First-principles data

formula	symmetry	functional	mh* in the heaviest direction [m_e]	m*_DOS,h [m_e]	valence band effective density of states Nv at 300 K [per cm³]
Ti2In2MnS6	C2/m, #12	HSE06	1.6	0.39	6.1e+18
Ge5As2Te8	P-3m1, #164	HSE06 with spin–orbit coupling	5.2	0.17	1.8e+18